DFT results

formula & space group & method & result \\
\hline
Pd$_6$YP$_4$ & No. 187 & r2SCAN meta-GGA & interband ε2 (3 eV) 11; interband ε2 (5 eV) 8.1 \\
BiRhSr & No. 62 & r2SCAN+rVV10 & interband ε2 (0.5 eV) 70; interband ε2 (0.75 eV) 41; interband ε2 (1 eV) 25; interband ε2 (1.25 eV) 15; interband ε2 (1.5 eV) 9.2; interband ε2 (2 eV) 7.7 \\
Be$_3$Os$_2$Fe & No. 194 & r2SCAN meta-GGA & interband ε2 (0.5 eV) 132; interband ε2 (0.75 eV) 94; interband ε2 (1 eV) 61; interband ε2 (1.25 eV) 49; interband ε2 (1.5 eV) 37; interband ε2 (2 eV) 24 \\
Al$_3$Pt$_4$Sr$_2$Si & No. 115 & r2SCAN meta-GGA & interband ε2 (3 eV) 6.6; interband ε2 (5 eV) 4.6 \\